crystal, symmetry, case, theory, result
L12 VRh3, -, "biaxial ε∥ = +1.6%, (111) plane", PBEsol+DMFT, coefficient of the T-linear term in the electronic heat capacity 6.808 mJ/(mol K²)
Y2TiPd3Ga4, "P-4m2, no. 115", -, r2SCAN meta-GGA, energy above the hull (EAH) 87 meV/atom; cohesive energy (E_coh) 4.40 eV/atom; DOS(EF) 0.62 per eV per atom; bare linear specific-heat coefficient γb 14.6 mJ/(mol K²); ρ_calc 7.36 g/cc